## Na2CuPt2O6 (sodium copper platinum oxide) in C2/m
r2SCAN+U results
magnetic moment per formula unit: 0.00 μB

## MgY2SiO6 in P2_1/c
r2SCAN+U results
total magnetic moment: 0.00 μB per formula unit

## MgAl2O4 in I-42d
r²SCAN results
total magnetic moment per formula unit: 0.00 μB

## Y-Cu-Al compound Y2CuAl3 in Cm
r²SCAN results
net magnetisation per formula unit: 0.54 Bohr magnetons

## LiLa4CrO8 (lithium lanthanum chromium oxide) in Cmmm
PBE+U results
total magnetic moment: 0.00 μB per formula unit

## NbLi4Se2Cl3 in R3m
HSE06+D3 results
magnetic moment per formula unit: 0.00 μB

## Nb2MoB2 (niobium molybdenum boride) in P4/mbm
r²SCAN results
total spin moment per formula unit: 0.00 μB

## SnHgCu2Te2Se2 in C2
r2SCAN+rVV10 results
total spin moment per formula unit: 0.00 μB

## LiMnAsO4 in I-4
PBE+U results
remark: another spin order may be lower
net moment per formula unit: 5.00 μB

## MnPtO3 (manganese platinum oxide) in R-3
vdW-DF-cx results
total magnetic moment: 0.00 μB per formula unit

## pyrochlore Y2Ge2O7
HSE results
magnetic moment: 0.00 μB/formula unit

## Co-Al compound CoAl5 in P-3m1
r²SCAN results
remark: another spin order may be lower
total magnetic moment per formula unit: 0.78 μB

## Mn-Pd-Ag compound Mn4PdAg in P4/mmm
r²SCAN results
net magnetisation per formula unit: 0.00 Bohr magnetons

## Cr-Ni-Pt compound CrNiPt3 in Cmcm
r²SCAN results
total spin moment: 0.00 μB per formula unit

## RbFeMo2O8 (rubidium iron molybdenum oxide) in P-3m1
r2SCAN+D3 results
remark: D3 may have made this false; in its own antiferromagnetic order
magnetic moment: 0.00 μB per formula unit

## Nd-Ga compound Nd5Ga3 in I4/mcm
r²SCAN results
remark: 4f moments left out; the magnetic order is undecided
net magnetic moment: 1.22 μB/formula unit

## K2PdF5 (potassium palladium fluoride) in P4/mmm
r2SCAN+rVV10 results
total spin moment: 0.00 μB/formula unit

## Zr3YON3 in Pm-3m
r²SCAN results
total spin moment per formula unit: 0.00 μB

## UNi5Si3 (uranium nickel silicide) in P4/mmm
HSE results
remark: another spin order may be lower
magnetic moment: 3.54 μB per formula unit

## K3BaBi4O12 in Im-3m
r2SCAN+rVV10 results
total magnetic moment: 0.00 μB/formula unit

## La-Co-Sn compound LaCoSn2 in Pnma
r²SCAN results
magnetic moment: 0.00 μB per formula unit

## PbHf24Ge7O64 in P-42m
r²SCAN results
magnetic moment: 0.00 μB per formula unit

## Ca2CdP2 (calcium cadmium phosphide) in Cmc2_1
optB86b-vdW results
magnetic moment: 0.00 μB/formula unit

## Ag3TaS4 (silver tantalum sulfide) in P-43m
r2SCAN+rVV10 results
magnetic moment per formula unit: 0.00 μB

## Ti-V-Sn compound TiVSn in I4/mmm
r²SCAN results
total magnetic moment: 0.00 μB/formula unit

## EuAgCuGe2 (europium silver copper germanide) in F222
HSE results
remark: another spin order may be lower
magnetic moment: 6.96 μB per formula unit

## Ta-Ni-Os compound Ta2Ni2Os in I4/mmm
r²SCAN results
magnetic moment per formula unit: 0.00 μB

## Pd9Ni2Au in P4/mmm
AM05+SOC results
remark: another spin order may be lower
magnetic moment per formula unit: 3.35 μB

## USb (uranium antimonide) in R-3m
GGA-PBE results
total magnetic moment: 0.00 μB/formula unit

## Mn4TaS8 (manganese tantalum sulfide) in P1
r²SCAN results
remark: the magnetic order is undecided
total spin moment per formula unit: 9.00 μB

## Na2PdTe2 (sodium palladium telluride) in Cmc2_1
r2SCAN+rVV10 results
magnetic moment: 0.00 μB per formula unit

## Re-Ru-Al compound ReRuAl in P4mm
GGA-PBEsol results
total magnetic moment: 0.00 μB per formula unit